Calculated properties

At the anisotropic Eliashberg theory in r2SCAN level, ZrAs<sub>2</sub> (space group Pnma) shows a superconducting transition temperature from anisotropic Eliashberg theory with the r2SCAN functional of 0.0 K.
At the anisotropic Eliashberg theory in r2SCAN level, AlNb<sub>9</sub>Ti<sub>3</sub>Sb<sub>3</sub> (space group R3) shows a superconducting transition temperature from anisotropic Eliashberg theory with the r2SCAN functional of 17.1 K.